Simulation summary

Formula	Symmetry	Case	Theory	Optical dielectric constant (AMSET input)
In5As3S3	No. 25	-	perturbation theory (r2SCAN)	8.1
Cu2HgSiS4	Pmn21	-	perturbation theory (r2SCAN)	8.1
indium aluminum antimonide InAl3Sb4	No. 215	-	perturbation theory (r2SCAN)	11.0
ScSI	No. 59	-	perturbation theory (r2SCAN)	5.7
wurtsalt ZnZrN2	-	-	perturbation theory (r2SCAN)	7.9
magnesium beryllium telluride MgBeTe2	No. 122	-	perturbation theory (r2SCAN)	6.0
InGaTeSe	No. 160	temperature: 300, bands: hse06, carriers: electrons, doping: 19	perturbation theory (r2SCAN)	7.9
tetragonal AgInS2	-	temperature: 600, bands: hse06, carriers: electrons, doping: 19	perturbation theory (r2SCAN)	6.6
pyrite-type MgSe2	-	temperature: 600, bands: hse06, carriers: holes, doping: 19	perturbation theory (r2SCAN)	6.5
alpha-ZnP2	P43212	-	perturbation theory (r2SCAN)	9.0